Calculated properties

LiLa2RuO6 (space group P21/c) by r2SCAN meta-GGA (remark: not the ground state) → enthalpy of formation -2.71 eV/atom
ordered Mg5N2Se0.5S1.5 (space group P1) by SCAN (remark: doubtful: it includes the strain energy of another functional's geometry) → enthalpy of formation -1.14 eV/atom
cubic K2LiAlF6 (space group Fm-3m) by r2SCAN meta-GGA → enthalpy of formation -3.49 eV/atom
Ba2YInSe5 (space group Cmc21) by MS2 → enthalpy of formation -1.76 eV/atom
NaNi4H8 (space group I-4m2) by r2SCAN meta-GGA → enthalpy of formation 0.02 eV/atom
Cu(O2)2 (space group Pnnm) by r2SCAN+U+rVV10 → enthalpy of formation -0.14 eV/atom
LuClI2 (space group P21/m) by PET-OMat-S+D3(BJ) (machine-learned potential) → enthalpy of formation -1.94 eV/atom
In2GaPSb2 (space group I-4m2) by PET-OMAD-S (machine-learned potential) → enthalpy of formation -0.11 eV/atom
C7H4N3OTl (space group P-1) by r2SCAN+rVV10 → enthalpy of formation 0.07 eV/atom
Na2SiO3 (space group Cmc21) by DFT (PBEsol) → enthalpy of formation -2.39 eV/atom [experimental value: formation enthalpy -2.6 eV/atom (298 K)]
Ca3ZnAl4 (space group Pmmn) by r2SCAN meta-GGA → enthalpy of formation -0.29 eV/atom
Ni4Zn3 (space group R-3) by r2SCAN meta-GGA → enthalpy of formation -0.19 eV/atom